tetragonal SrZrO3 (I4/mcm)
functional: DFT (PBE)
cell volume: 283.8 Å³
number of formula units Z: 4
volume per atom: 14.19 Å³

Cs2MgH4 (I4/mmm)
functional: DFT (r2SCAN)
cell volume: 275.8 Å³
number of formula units Z: 2

ordered ZnTe0.25S0.25Se0.5 (Cm)
functional: DFT (r2SCAN)
cell volume (32 atoms): 745.2 Å³

Ti5Ir (Cmmm)
functional: DFT (PBEsol)
cell volume: 186.8 Å³
number of formula units Z: 2

ZrBa2F8 (Pnma)
functional: DFT (r2SCAN)
cell volume (44 atoms): 648.1 Å³

BiCu3Te4 (Fmm2)
functional: DFT (PBEsol)
cell volume (Z = 4): 891.6 Å³
volume per atom: 27.86 Å³

Cd12Ge17B8O58 (P-4)
functional: revPBE
cell volume: 1124 Å³
number of formula units Z: 1

Ni4PdSc (F-43m)
functional: DFT (PBEsol)
cell volume: 297.7 Å³
number of formula units Z: 4

La2NiSn (R3m)
functional: PET-OMat-S (machine-learned potential)
cell volume (hexagonal axes): 319.3 Å³
number of atoms in the cell: 12

ZrHfGeP (R3m)
functional: DFT (PBEsol)
cell volume (hexagonal axes): 225.0 Å³
number of formula units Z: 3

Be16TiGe7Si8P32 (I-4)
functional: r²SCANh
cell volume (Z = 2): 2184 Å³

TiMo2Ta2C5 (I4/mmm)
functional: DFT (r2SCAN)
cell volume (20 atoms): 213.2 Å³

InMg2 (Immm)
functional: DFT (r2SCAN)
cell volume: 135.4 Å³
number of formula units Z: 2

Nb2Cu3O8 (P-1)
functional: MACE-MPA-0 (machine-learned potential)
remark: not the ground state
cell volume (Z = 1): 158.4 Å³

Bi2WTi8 (C2/m)
functional: DFT (r2SCAN)
cell volume (22 atoms): 412.1 Å³

MoWS3Se (Cm)
functional: PBE+D3(BJ)
cell volume: 430.1 Å³
number of formula units Z: 4